Calculated properties

tetragonal AgZn2GaO4 (space group I-42m, tetragonal) by HSE06 => volume of the conventional unit cell (Z = 2) 203.4 Å³
Co2Pt (space group Pnma) by EAM (force field) => volume of the conventional unit cell 146.3 Å³, number of formula units Z 4
monoclinic In3Ga4P2As5 (space group Cm, monoclinic) by MACE-MPA-0 (machine-learned potential) => volume of the conventional unit cell 710.1 Å³, number of atoms in the cell 28, volume per atom 25.36 Å³
rhombohedral Ti2CAs (space group R3m, rhombohedral) by HSE06 => volume of the conventional unit cell (hexagonal axes) 156.2 Å³, number of formula units Z 3
rhombohedral In3GaBP5 (space group R3m, rhombohedral) by GFN1-xTB (tight binding) => volume of the conventional unit cell (hexagonal axes, 30 atoms) 680.9 Å³, volume per atom 22.70 Å³
rhombohedral RbScTeS (space group R-3m, rhombohedral) by r2SCAN+rVV10 => volume of the conventional unit cell (hexagonal axes) 685.7 Å³, number of formula units Z 6
orthorhombic ZnCdHg2S3Se (space group Pmm2, orthorhombic) by r2SCAN => volume of the conventional unit cell (8 atoms) 199.4 Å³, volume per atom 24.92 Å³
CoAuNi (space group I4mm) by SCAN+rVV10 => volume of the conventional unit cell 76.00 Å³, number of formula units Z 2, volume per atom 12.67 Å³